* PtMoS₄ (space group P-6m2, #187): rev-vdW-DF2 conventional cell volume 113.1 Å³, number of formula units Z 1
* weissbergite (TlSbS2) (space group P-1): PBE0 conventional cell volume (Z = 4) 459.2 Å³
* NbNa₄S₂F₃ (space group R3m, #160): HSE06+D3 cell volume (hexagonal axes, Z = 3) 415.2 Å³, volume per atom 13.84 Å³
* Ti13Rh4Pt15N6 (space group Pm-3m): GGA-PBEsol cell volume 497.8 Å³, number of formula units Z 1